{"compound": "CrTiMoO6", "space_group": "P42nm", "method": "r2SCAN+U", "effective mass of electrons in the (001) plane [m₀]": 1.5, "c-axis electron effective mass [m₀]": 1.1}
{"compound": "Nb₂MoO₈", "space_group": "P1", "system": "conduction electrons", "method": "HSE06+SOC", "maximum PF/τ at 300 K [×10¹⁰ W/(m K² s)]": 4.0, "maximum PF/τ at 600 K [×10¹⁰ W/(m K² s)]": 14, "maximum PF/τ at 900 K [×10¹⁰ W/(m K² s)]": 29}
{"compound": "Cu₄PtO₅", "space_group": "P4₂/m", "method": "r2SCAN+U+rVV10", "E_compound − E_competing phases [meV/atom]": 1}
{"compound": "Ti₂ON₂", "space_group": "P1", "method": "r2SCAN", "ΔE_hull [meV/atom]": 63, "E_coh per atom [eV per atom]": 6.49, "density [g/cc]": 4.43}